DFT results

* famatinite Cu₃SbS₄ (space group I-42m, No. 121): HSE06 theoretical band gap 0.42 eV; vs measured: band gap = 0.74 eV (famatinite, 298 K)
* Al2O3 (space group Pnma): r²SCAN lowest zone-center optical phonon frequency (negative if imaginary) -25.46 cm⁻¹, relative permittivity εr (electronic contribution, averaged over directions) 2.784, mean long-wavelength refractive index 1.669; vs measured: Al2O3 (phase not stated): electronic permittivity = 3.1; Al2O3 (sapphire, R-3c): refractive index = 1.768 (single crystal, at 589.29 nm, 298 K)
* K5Re(CN)6 (space group C2/m), (22-1) surface: r²SCAN+rVV10 (remark: may be polar) γ_surf 0.54 J/m^2
* Al₄CoTi, (010)-cut slab, roughly 10 angstroms thick, using the ordered phase's crystallographic axes, outermost aluminum atoms replaced by platinum: PBEsol DOS near EF (about ±0.2 eV) 0.729 states/eV per atom
* AuAgO₂ (space group P2₁/c, No. 14), Cl_O defect: r²SCAN with HSE06 band edges (remark: further charges may be stable) unpaired-electron count n_unp at a net charge of +1 0.00, unpaired-electron count n_unp at a net charge of 0 1, unpaired-electron count n_unp at a net charge of -1 2
* wollastonite (CaSiO3) (space group P-1), Sc on Ca's site: the study of a defect in HSE06 (with r²SCAN's lattice and size correction) HSE06 donor charge transition level below the conduction band minimum 0.71 eV, EA − E_VBM of the defect (HSE06) 6.54 eV, HSE06 depth of the defect's deepest level from the nearer band edge 0.71 eV
* PdGe₂Te₂I₂Br₂ (space group P-3m1, No. 164): rev-vdW-DF2 magnetization M 0.00 μB per atom
* GaAgSc (space group C2/m, No. 12): r²SCAN ε1 at 633 nm -2.0, imaginary dielectric function ε2(633 nm) 13
* Ag2VO2(AsO4) (space group P-1), interstitial As, in the growth that favours it most: r²SCAN with HSE06 band edges (remark: further charges may be stable) defect formation energy at the valence band maximum (q = +3) -2.25 eV, defect formation energy at the valence band maximum (q = +1) 0.60 eV, defect formation energy at the valence band maximum (q = 0) 3.14 eV, defect formation energy at the valence band maximum (q = -1) 5.26 eV
* Pt3SnBi2 (space group Cmcm): r²SCAN average net Bader charge per Pt atom -0.77 e, average net Bader charge per Sn atom 0.93 e, average net Bader charge per Bi atom 0.69 e
* BaTe2 (space group I4/mcm), (112) surface, ending in Te over Ba2Te2, from the bulk band edges: r²SCAN+rVV10 valence band maximum below the vacuum level 3.96 eV
* Ta4WIr5 (space group P4/mmm): r²SCAN unscreened plasma frequency 7.09 eV, Fermi velocity vF (rms) 6.75 ×10⁵ m/s, ρλ 7.05 ×10⁻¹⁶ Ω m², lowest plasma frequency ωp 6.04 eV, maximum Drude plasma frequency 7.57 eV, ρ × λ (best axis) 5.99 ×10⁻¹⁶ Ω m²